DFT results

compound	space group	case	theory	remark	net spin moment of the cell [μB]	largest spin moment on one atom [μB]
zinc-blende BP	F-43m	Cu substitutional on B, on 1 of 27 sublattice sites	MS2	doubtful	0.298	0.056
GaB2P3	Cm	neutral missing P atom (site 1 of 6), 24-atom supercell	PBEsol0	-	1	0.300
Na2LaYSe4	P2/m	neutral missing Na atom (site 2 of 2), 32-atom supercell	HSE	doubtful	0.000	0.000
Li2PdTeO6	R3	Br substitutional on Te, on 1 of 4 sublattice sites	AK13	-	1	0.215